At the r²SCAN level, Ta6W5Fe (Immm) shows a nearest neighbours (Ta–Fe) of 2.75 Å and a nearest neighbours (Ta–W) of 2.76 Å.

According to r²SCAN, tetragonal MoCo₂Pt (I4̄m2) has a nearest neighbours (Co–Pt) of 2.63 Å and a nearest neighbours (Mo–Co) of 2.63 Å.

At the r²SCAN level, rhombohedral Ca₃Ni₇B₂ (R3̄m) shows a nearest neighbours (Ni–B) of 1.99 Å, a nearest neighbours (Ni–Ni) of 2.48 Å and a nearest neighbours (Ca–Ni) of 2.89 Å.

According to r²SCAN, Fe5Ge2 (C2/m) has a nearest neighbours (Fe–Fe) of 2.48 Å and a nearest neighbours (Fe–Ge) of 2.52 Å.

At the r²SCAN level, Sc4CoGa (C2/c) shows a nearest neighbours (Sc–Co) of 2.55 Å and a nearest neighbours (Sc–Ga) of 2.88 Å.

According to r2SCAN+rVV10, orthorhombic KP₇ (Pbcm) has a nearest neighbours (P–P) of 2.14 Å and a nearest neighbours (K–P) of 3.43 Å.

At the r²SCAN level, Ti2MoRh9 (P4/mmm) shows a nearest neighbours (Ti–Rh) of 2.67 Å, a nearest neighbours (Mo–Rh) of 2.68 Å and a nearest neighbours (Rh–Rh) of 2.68 Å.

At the r2SCAN+rVV10 level, monoclinic C₈H₁₀N₆O₅ (P2₁) shows a nearest neighbours (H–O) of 0.99 Å, a nearest neighbours (H–N) of 1.07 Å, a nearest neighbours (C–H) of 1.08 Å, a nearest neighbours (O–N) of 1.23 Å and a nearest neighbours (C–N) of 1.31 Å.

At the r²SCAN level, Y4RhIn3 (P4/mmm) shows a nearest neighbours (Y–Rh) of 2.97 Å and a nearest neighbours (Y–In) of 3.27 Å.

According to r²SCAN, monoclinic Y2O3 (C2/m) has a nearest neighbours (Y–O) of 2.19 Å.

According to r²SCAN, orthorhombic Zr₃TaNi₂ (Fmm2) has a nearest neighbours (Ni–Ni) of 2.56 Å, a nearest neighbours (Ta–Ni) of 2.69 Å and a nearest neighbours (Zr–Ni) of 2.71 Å.

According to r²SCAN, Ca3Al2N4 (C2/c) has a nearest neighbours (Al–N) of 1.89 Å and a nearest neighbours (Ca–N) of 2.43 Å.